We ran DFT (r2SCAN) on Ni8Fe2Nb (C2/m, No. 12) and found that its electrons per atom (filled shells, Nb 4d) is 4.5, its band centre from the Fermi level (filled shells, Nb 4d) is -3.37 eV, its electrons per atom (filled shells, Fe 3d) is 6.6, its band centre from the Fermi level (filled shells, Fe 3d) is -3.51 eV, its electrons per atom (filled shells, Ni 3d) is 8.8 and its band centre from the Fermi level (filled shells, Ni 3d) is -2.26 eV.